Al2 As1 P1 [P-4m2], H_{i}, at the chemical potential limit most favorable to the defect / r2SCAN with HSE06 band edges / defect formation enthalpy with the Fermi energy at midgap: 1.86 eV
C4 Ta1 W2 Zr1 [C2/m] / DFT-PBEsol / formation enthalpy: -0.39 eV atom⁻¹